First-principles data

B2 LiAg was studied in DFT-LDA, where its cell volume equals 28.25 Å³ and its number of formula units Z equals 1.

LaAg3Sb2 (space group P4/nmm) was studied in r2SCAN+rVV10, where its cell volume equals 279.8 Å³ and its number of atoms in the cell equals 12.

AgZn2O(BO3) (space group P21/c) was studied in r²SCAN, where its cell volume (32 atoms) equals 402.9 Å³ and its volume per atom equals 12.59 Å³.

Within TPSS, GeHfO3 (space group P21/m) is found to have a cell volume of 134.6 Å³ and a number of atoms in the cell of 10.